Simulation summary

Within r²SCAN, Hf3TiNi2Si4 (Amm2) is found to have an avg. distance from Hf to its 15 NNs of 2.954 Å.